First-principles data

According to LDA, epsilon-In2S3 (+3.6% [11-20]/[1-100] shear strain) (remark: doubtful: the gap is so narrow that the bands may be inverted) has a hole mass (harmonic mean over directions) of 0.626 m_e.
At the r²SCAN level, ZrSe (space group P63/mmc) shows a field gradient Vzz (Zr) of -0.44 ×10²¹ V/m², a field gradient's asymmetry (Zr) of 0.00, a quadrupole coupling size (Zr) of 1.87 MHz, a highest NQR line (Zr) of 0.560 MHz, a field gradient Vzz (Se) of 7.28 ×10²¹ V/m² and a field gradient's asymmetry (Se) of 0.00.
According to r2SCAN+rVV10, monoclinic BaBi2Sb (space group C2/m, no. 12) has a resistivity times mean free path along worst axis of 92.0 ×10⁻¹⁶ Ω m².
According to r²SCAN, monoclinic Pa2S5 (space group C2/c, no. 15) has a volume of 22.0 Å³ per atom.
According to r2SCAN+rVV10 with HSE06 band edges, the CdTe(110) (F-43m)/Li2AgSb(110) (F-43m) heterointerface has a valence offset (film less substrate) of -1.74 eV and a conduction offset (film less substrate) of -1.12 eV.
At the optB86b-vdW level, trigonal CaZnO2 (space group P3121, no. 152) shows a computed band gap of 2.45 eV.
At the LDA level, hexagonal LaFe2Pb (space group P63/mmc, no. 194) shows a longitudinal speed of sound in a polycrystal of 3.607 km/s, a transverse speed of sound in a polycrystal of 1.683 km/s and an elastic Debye temperature of 206.3 K.
At the r²SCAN level, hexagonal BaPt2In9 (space group P6/mmm, no. 191) shows a plasma frequency of 3.49 eV, a rms Fermi velocity of 5.49 ×10⁵ m/s, a resistivity times mean free path of 24.4 ×10⁻¹⁶ Ω m², a lowest plasma frequency of 3.42 eV, a highest plasma frequency of 3.63 eV and a resistivity times mean free path along best axis of 22.0 ×10⁻¹⁶ Ω m².
At the r²SCAN level, hexagonal CoRu7(10-11) (space group P-6m2, no. 187) (terminated by 2 Ru, with 2 Ru and 2 Ru beneath) shows a work function of 4.65 eV.
At the r²SCAN level, MgRu4Sb12 (space group Im-3) shows an energy of formation of -0.15 eV per atom.
According to r2SCAN+rVV10, orthorhombic CuTaTe3 (space group Pnma, no. 62) has a plasma frequency of 1.09 eV, a rms Fermi velocity of 3.08 ×10⁵ m/s, a resistivity times mean free path of 143 ×10⁻¹⁶ Ω m², a lowest plasma frequency of 0.34 eV, a highest plasma frequency of 1.76 eV and a resistivity times mean free path along best axis of 61.2 ×10⁻¹⁶ Ω m².
At the r2SCAN+rVV10 level, orthorhombic CsSm2CuSe4 (space group Cmcm, no. 63) shows a nearest neighbours (Cu–Se) of 2.46 Å, a nearest neighbours (Sm–Se) of 2.86 Å and a nearest neighbours (Cs–Se) of 3.42 Å.
At the HSE level, Li_Ag (4-fold site) in orthorhombic Sr2Ag3ZnAl4 (space group C222, no. 21) (substitution level 1/9) shows a density of states within about 0.4 eV of the Fermi level of 0.382 states/eV per atom.
According to r2SCAN shifted to the HSE06 gap, AgGa2O2(AsO4) (space group C2/c) has a refractive index at long wavelengths of 1.79, an electronic permittivity of 3.20, a refractive index at 589 nm of 1.82, a birefringence at long wavelengths of 0.032, a birefringence at 589 nm of 0.031 and a Abbe number of 38.
At the PBEsol + SOC level, hexagonal CaGaSn (space group P63/mmc, no. 194) shows an electron phonon coupling lambda of 0.14, a three lowest branches share of lambda of 19 %, a superconducting temperature of 0.00 K, a superconducting temperature anisotropic of 0.00 K, a Sommerfeld coefficient with phonon enhancement of 1.2 mJ/(K² mol of formula units) and a states of both spins at Fermi level of 0.15 per eV per atom.
According to r²SCAN, monoclinic La2Rh3Ir3B4 (space group P2/m, no. 10) has a plasma frequency of 4.36 eV, a rms Fermi velocity of 5.04 ×10⁵ m/s, a resistivity times mean free path of 13.7 ×10⁻¹⁶ Ω m², a lowest plasma frequency of 3.10 eV, a highest plasma frequency of 6.12 eV and a resistivity times mean free path along best axis of 7.16 ×10⁻¹⁶ Ω m².